chromium gold carbide (Cr₂Au₂C) (P-3m1) was studied in r2SCAN, where its energy by which FM order is favored over the best competing order equals -229 meV per magnetic atom.
Co₇Te₃O₂₀ (P2/m) was studied in r2SCAN+U, where its energy by which FM order is favored over the best competing order equals 304.4 meV per magnetic atom.